In5GaS8 (I-4), -1% uniaxial strain along [110]
functional: r2SCAN
lattice constant c: 7.914 Å
volumetric mass density: 4.585 g cm⁻³
mean nearest-neighbour distance: 2.465 Å
minimum first-shell coordination distance d_min of Ga: 2.323 Å
maximum distance from Ga to its first-shell neighbors: 2.324 Å
average transverse strain: 0.292 %

CdHg3Zn4Se8 (P3m1), +1.6% biaxial strain in the (10-10) plane
functional: r2SCAN
lattice constant c: 28.03 Å
volumetric mass density: 6.336 g cm⁻³
mean nearest-neighbour distance: 2.539 Å
minimum first-shell coordination distance d_min of Hg: 2.649 Å
maximum distance from Hg to its first-shell neighbors: 2.667 Å
ε⊥ (normal to the (10-10) plane): -1.594 %